formula & space group & method & result \\
\hline
YCuP2 & I-4m2 & r2SCAN-L & unit-cell volume 141.3 Å³; number of atoms in the cell 8; volume per atom 17.66 Å³ \\
VRhGe & F-43m & LAK & unit cell volume (Z = 4) 197.8 Å³ \\
Li4Ge9O20 & I41/a & r2SCAN+U & unit-cell volume 1474 Å³; number of atoms in the cell 132; volume per atom 11.17 Å³ \\
Hf$_5$CP$_3$N & Cm & PET-OMat-S (machine-learned potential) & volume of the unit cell (20 atoms) 317.4 Å³ \\
L10 CuAu & P4/mmm & PBE & volume of the unit cell 30.00 Å³; number of atoms in the cell 2 \\
HfGeTi$_2$O$_8$ & Pmm2 & r2SCAN+rVV10 & cell volume V (Z = 1) 130.4 Å³ \\
B$_5$P$_2$AsBi$_2$ & C2 & r2SCAN & unit cell volume 301.6 Å³; number of formula units Z 2; volume per atom 15.08 Å³ \\
CuInCl4 & I-4 & vdW-DF-cx & unit-cell volume 303.8 Å³; number of formula units Z 2; volume per atom 25.31 Å³ \\
NaN3 & I4/mcm & r2SCAN & cell volume V 199.0 Å³; number of atoms in the cell 16 \\
La$_{21}$Mn$_8$In$_7$C$_{12}$ & Fm$\bar{3}$m & r2SCAN & cell volume 4652 Å³; number of formula units Z 4; volume per atom 24.23 Å³ \\
BaBiS$_2$F & P2$_1$/m & r2SCAN+rVV10 & unit cell volume (Z = 2) 249.9 Å³; volume per atom 24.99 Å³ \\
SiO$_2$ & I4$_1$/amd & non-SCC DFTB (tight binding) & unit-cell volume 98.16 Å³; number of formula units Z 4; volume per atom 8.180 Å³ \\
Ba$_2$LaIr & R3m & r2SCAN & unit cell volume (hexagonal axes) 540.8 Å³; number of formula units Z 3 \\
Hf$_4$C$_3$N & R$\bar{3}$m & PET-OMAD-S (machine-learned potential) & cell volume (hexagonal axes) 289.1 Å³; number of atoms in the cell 24 \\
Mo6B3C & Amm2 & LDA & cell volume V 216.3 Å³; number of atoms in the cell 20 \\
FePt$_3$Ni$_{12}$ & P4/mmm & EAM (force field) & cell volume 181.1 Å³; number of formula units Z 1 \\
Mn$_5$AgAs$_2$ & Amm2 & r2SCAN+rVV10 & cell volume V (16 atoms) 256.6 Å³ \\
Ta4RuCo & I422 & HSE06 & unit-cell volume (Z = 2) 193.6 Å³ \\
NbCo4Cu & F-43m & PBEsol & volume of the unit cell 276.6 Å³; number of formula units Z 4 \\
Ni$_3$AuIn$_8$ & Ibam & r2SCAN & volume of the conventional unit cell (48 atoms) 924.9 Å³; volume per atom 19.27 Å³ \\
Ba$_3$HfZr$_2$P$_6$ & C2/m & r2SCAN & unit cell volume (Z = 2) 596.6 Å³ \\
Nb$_4$B$_2$SnSe & P$\bar{6}$m2 & LDA & volume of the conventional unit cell 121.4 Å³; number of formula units Z 1 \\
RaAgSF & P4/nmm & PBEsol & unit-cell volume (8 atoms) 171.3 Å³ \\
Mg$_7$Sn & P$\bar{6}$m2 & OFR2 & cell volume V 175.5 Å³; number of atoms in the cell 8; volume per atom 21.94 Å³ \\